Compound  Space group  Functional  Remark  Result
In<sub>2</sub>GeTe  I-42d, tetragonal  hybrid DFT (HSE06)  -  unit cell volume 524.2 Å³; number of atoms in the cell 16
GeSi3C3  R3m  DFT (r2SCAN)  -  unit cell volume (hexagonal axes) 514.0 Å³; number of atoms in the cell 42
TiCrMo  Imma, orthorhombic  DFT (PBEsol)  -  unit-cell volume 176.6 Å³; number of formula units Z 4
Ba<sub>3</sub>ZrTi<sub>2</sub>O<sub>9</sub>  P4mm, tetragonal  DFT (PBEsol)  -  unit cell volume 201.0 Å³; number of formula units Z 1
HfTaC<sub>2</sub>  R-3m, rhombohedral  DFT (r2SCAN)  -  volume of the unit cell (hexagonal axes) 140.6 Å³; number of atoms in the cell 12; volume per atom 11.72 Å³
Ta<sub>2</sub>WSiC<sub>4</sub>  P3m1, trigonal  HSEsol  -  unit cell volume (Z = 1) 100.4 Å³
Sc<sub>2</sub>TiGaC  P4/mmm, tetragonal  DFT (LDA)  -  conventional cell volume 78.39 Å³; number of atoms in the cell 5
Sc2Co3Al  R-3m  hybrid DFT (HSE06)  doubtful: it relaxed to a cell whose proportions differ from the given one's by over 8%  unit cell volume (hexagonal axes, 18 atoms) 249.8 Å³
Y<sub>2</sub>V<sub>2</sub>O<sub>3</sub>Se<sub>2</sub>  I4/mmm, tetragonal  DFT (r2SCAN)  -  unit cell volume (18 atoms) 284.9 Å³; volume per atom 15.83 Å³
Ru<sub>7</sub>Co  Fm-3m, cubic  HISS  -  unit-cell volume 407.3 Å³; number of atoms in the cell 32; volume per atom 12.73 Å³
Na<sub>2</sub>ZnSnSeTe<sub>3</sub>  Cm, monoclinic  DFT (r2SCAN)  -  cell volume V 543.2 Å³; number of formula units Z 2
Ba<sub>3</sub>Mg<sub>2</sub>Cu<sub>2</sub>Bi<sub>4</sub>  P-3m1, trigonal  DFT (PBEsol)  -  volume of the unit cell 342.8 Å³; number of formula units Z 1; volume per atom 31.16 Å³
VGe<sub>2</sub>  P6<sub>2</sub>22, hexagonal  hybrid DFT (HSE06)  -  cell volume V (9 atoms) 127.6 Å³
MgGaAlSe2TeS  P1  hybrid DFT (HSE06)  -  cell volume V 184.8 Å³; number of atoms in the cell 7
Sr<sub>2</sub>WAlO<sub>6</sub>  Fm-3m, cubic  SG4  -  cell volume 461.5 Å³; number of formula units Z 4; volume per atom 11.54 Å³
La2Cu9Mn3P7  Pm  DFT (PBE)  -  unit cell volume (21 atoms) 310.2 Å³
Cd2STe  P4/mmm  SevenNet-l3i5 (machine-learned potential)  -  conventional cell volume 99.96 Å³; number of formula units Z 1; volume per atom 24.99 Å³
orthorhombic MgSiN<sub>2</sub>  Pna2<sub>1</sub>, orthorhombic  PET-OMAD-S (machine-learned potential)  -  unit cell volume 170.8 Å³; number of atoms in the cell 16
Mg<sub>2</sub>Ge<sub>4</sub>Te<sub>3</sub>Se<sub>3</sub>  Cm, monoclinic  DFT (PBEsol)  -  cell volume V 572.9 Å³; number of formula units Z 2
ordered Ge<sub>0.2</sub>Si<sub>0.8</sub>  I4<sub>1</sub>/amd, tetragonal  DFT (r2SCAN)  -  unit cell volume (20 atoms) 411.5 Å³
A15 V<sub>3</sub>As  Pm-3n, cubic  DFT (r2SCAN)  -  unit cell volume (Z = 2) 104.1 Å³; volume per atom 13.01 Å³
chalcopyrite AgGaS2  I-42d  DFT (r2SCAN)  -  unit cell volume (16 atoms) 343.8 Å³; volume per atom 21.49 Å³
Y2O2(CN2)  P-3m1  r2SCAN+rVV10  -  unit cell volume (7 atoms) 96.60 Å³
TaNi<sub>2</sub>Ge<sub>3</sub>  P4/mmm, tetragonal  hybrid DFT (HSE06)  -  volume of the unit cell (Z = 1) 85.89 Å³; volume per atom 14.31 Å³
Li3MgPt4Zn4  Cm  vdW-DF3-opt1  -  conventional cell volume (Z = 2) 330.9 Å³; volume per atom 13.79 Å³
Sr<sub>3</sub>Nb<sub>2</sub>CS<sub>4</sub>  P2/m, monoclinic  DFT (r2SCAN)  -  volume of the unit cell (80 atoms) 1823 Å³; volume per atom 22.79 Å³
Si<sub>2</sub>GeO<sub>6</sub>  C2, monoclinic  DFT (PBE)  -  volume of the conventional unit cell 243.8 Å³; number of formula units Z 2; volume per atom 13.54 Å³
Be<sub>4</sub>PdZn  F-43m, cubic  PET-OMat-S (machine-learned potential)  -  unit cell volume 235.9 Å³; number of formula units Z 4
Hg2TaOF5  P-1  r2SCAN+D4  -  unit cell volume (Z = 2) 305.5 Å³
HgN<sub>2</sub>  C2/m, monoclinic  DFT (r2SCAN)  doubtful  unit-cell volume 157.2 Å³; number of formula units Z 2
TbB<sub>4</sub>  P4/mbm, tetragonal  PBE0  -  cell volume V 202.0 Å³; number of formula units Z 4; volume per atom 10.10 Å³
LaAlB<sub>2</sub>O<sub>6</sub>  R-3, rhombohedral  DFT (PBEsol)  -  unit cell volume (hexagonal axes) 314.3 Å³; number of formula units Z 3; volume per atom 10.48 Å³